Calculated properties

AlVTiB6 [R3m] by GGA-PBE => total magnetic moment 0.00 μB/formula unit
Mn2BaB2O7 [P1] by r²SCAN (remark: another spin order may be lower) => net magnetic moment 7.99 μB per formula unit
PtSe2 [R-3m] by r2SCAN+D4 => total spin moment 0.00 μB/formula unit
Al4PtGe5 [C2/m] by r²SCAN => total spin moment 0.00 μB per formula unit
GaAl3Ru4Mn4Nb4 [P-43m] by MS-PBEl (remark: another spin order may be lower) => magnetic moment per formula unit 3.97 μB
orthorhombic perovskite CoCaO3 [Pnma] by r2SCAN+U => magnetic moment per formula unit 0.00 μB
Mn2B3 [Cmcm] by r²SCAN (remark: the magnetic order is undecided) => net magnetic moment 0.00 μB per formula unit
CoW [P-6m2] by LDA => magnetic moment 0.28 μB per formula unit
Be31CdTe32 [P-43m] by HSE => net moment per formula unit 0.00 μB
IrCu4Zn [P-6] by r²SCAN => net moment 0.00 μB per formula unit
CdYAsSe [P3m1] by r2SCAN+rVV10 => net magnetic moment 0.00 μB per formula unit
TlHP2O7 [P2_1/c] by r2SCAN+rVV10 => total magnetic moment per formula unit 0.00 μB
Ti5Ge2N8 [Cmmm] by r²SCAN => total spin moment per formula unit 0.00 μB
RbCuSn3 [I4mm] by r²SCAN => total spin moment 0.00 μB per formula unit
HfWTi2O8 [Cmm2] by SCAN (remark: another spin order may be lower) => net magnetic moment 2.00 μB/formula unit
ZrFeH [Pmma] by HSE (remark: another spin order may be lower) => magnetic moment 1.53 μB per formula unit
CrGeOS [R3m] by r2SCAN+rVV10 => total magnetic moment per formula unit 0.00 μB
Ca2GeO4 (dicalcium germanate) [Fd-3m] by HSE => net moment per formula unit 0.00 μB
Al4SiO8 [C2/m] by r²SCAN => magnetic moment 0.00 μB/formula unit
AlAsO3 (aluminium arsenite) [R-3] by HSE06+D3 => magnetic moment 0.00 μB per formula unit
Al4Ir4Ba [P4/nmm] by r2SCAN+rVV10 => net moment 0.00 μB/formula unit
Cs2S [Pnma] by r2SCAN+rVV10 => magnetic moment per formula unit 0.00 μB
Hg14Ag8GdLiB8Se32 [P-4] by r2SCAN+rVV10 (remark: the magnetic order is undecided) => net moment per formula unit 7.00 μB
LaTl2F5 [P6_3/mmc] by GGA-PBE => net moment 0.00 μB per formula unit
NiPtIrFe [P2/m] by GGA-PBEsol (remark: not the ground state) => net moment per formula unit 4.10 μB
Fe2K3Cl7 [I4/mmm] by HSE (remark: another spin order may be lower) => net moment 8.00 μB per formula unit
CsCuHfTe3 [Cmcm] by r²SCAN => magnetic moment 0.00 μB per formula unit
Mn2LiN3 [Cmc2_1] by r²SCAN => total magnetic moment per formula unit 0.00 μB
BaLa2Se4 [I-42d] by r²SCAN => total magnetic moment per formula unit 0.00 μB
VTiO4 [Pnc2] by LDA => magnetic moment 1.00 μB/formula unit
MgCN2 (magnesium carbodiimide) [I-4m2] by r2SCANh => net moment per formula unit 0.00 μB
ZrCd3Ag8Ge4Te12Se4 [Cm] by r2SCAN+rVV10 => net moment 0.00 μB per formula unit